[an estimate of Ce³⁺'s light (r2SCAN+U ΔSCF and a learned potential's force constants)] Ba₂CaGa₂N₄ (Pnna): estimated Ce³⁺ Stokes shift = 0.27 eV, est. emission FWHM per band (Ce³⁺ doublet, 300 K) = 210 meV